* orthorhombic TaVO5 (Pnma): hybrid DFT (HSE06) computed direct gap Eg^dir 3.57 eV
* Rh4InSn6 (I-42m): DFT (r2SCAN) B0 114 GPa
* Ba2Rh2Sn (Immm): r2SCAN+rVV10 Drude plasma frequency for E ∥ a 4.27 eV, ħω_p,b 3.63 eV, ωp,c 1.90 eV, largest plasma energy ħω_p along any direction 4.27 eV
* SnGeSe4 (P-42c), (101) surface, 10.1 Å film: DFT (r2SCAN) surface electron affinity 4.53 eV
* monoclinic Ti7Mn2 (C2/m): DFT (r2SCAN) average DOS within approximately ±0.2 eV of the Fermi level 0.905 states/eV per atom
* rhombohedral RbYS2 (R-3m), point defect Y(i): r2SCAN+rVV10 with HSE06 band edges (remark: further charges may be stable) lattice reorganization energy λ (h⁺ capture, initial q = +2) 0.32 eV, average phonon energy for hole capture in charge state +2 32 meV, Huang–Rhys factor S (lower bound, hole capture, q = +2) 10.2
* tetragonal Li8N2Te (I41md), point defect Si(N): r2SCAN with HSE06 band edges (remark: further charges may be stable) emission bandwidth at 300 K for hole capture by a center of charge -1 0.48 eV
* CaMgSnCl6 (P-31c): r2SCAN+rVV10 shifted to the HSE06 gap n(0) 1.88, optical dielectric constant 3.53, index of refraction at 589 nm 1.93, Δn (long-wavelength limit) 0.021, birefringence at 589 nm 0.021, Abbe number Vd 22
* monoclinic Mg2CdTe3 (Cc): r2SCAN+rVV10 E_hull 2 meV atom⁻¹, atomization energy per atom 2.94 eV per atom, mass per unit volume 4.46 g/cm³, energy of formation including the spin-orbit interaction -0.847 eV per atom
* beta-Ga2O3, point defect C(Ga), 4i, frac. coords. 0.09 0 0.29, growth conditions minimizing the defect's E_form: r2SCAN with HSE06 band edges (remark: further charges may be stable) formation energy for EF in the middle of the band gap 1.12 eV
* tetragonal Rb2K2OI2 (I4/mmm), point defect V(O): DD-RSH-CAM (remark: further charges may be stable) (+/2+) CTL above the VBM 1.84 eV, (+/2+) CTL below the CBM 2.58 eV, (0/+) CTL above the VBM 3.52 eV, (0/+) CTL below the CBM 0.91 eV
* orthorhombic Mg4Te3Se (Pmn21): DFT (r2SCAN) shear modulus G 14 GPa, modulus of elasticity 38 GPa